[r2SCAN+rVV10] P63/mmc Zn(0001) on Cmcm Hf3AlN(001): work of separation = 2.36 J/m², shortest distance across = 2.46 Å, contact potential = 0.272 eV
[r2SCAN] Ba1 Li1 O3 Pu1 (space group P2₁/m, No. 11): volume = 16.1 Å³/atom
[r2SCAN] YSc5 (space group R32): mean Bader basin volume (Y) = 26.8 Å³, mean Bader basin volume (Sc) = 24.3 Å³
[rVV10] P2S3 (space group Pmn21): lowest optical phonon at the zone centre (negative if imaginary) = 57.25 cm⁻¹